r2SCAN+rVV10 run on tetragonal Cs₂SrH₂Cl₂ (I4/mmm, tetragonal) finished: unit cell volume = 419.9 Å³, number of formula units Z = 2
DFT-r2SCAN run on rhombohedral Ti₄Mn (R3̄c, rhombohedral) finished: unit cell volume (hexagonal axes, 120 atoms) = 2010 Å³
DFT-r2SCAN run on tetragonal CsAlMo₂O₈ (P4̄, tetragonal) finished: unit cell volume (12 atoms) = 288.2 Å³
DFT-PBEsol run on α-SnS (remark: doubtful: it relaxed to a cell whose proportions differ from the given one's by over 8%) finished: cell volume V = 186.7 Å³, number of atoms in the cell = 8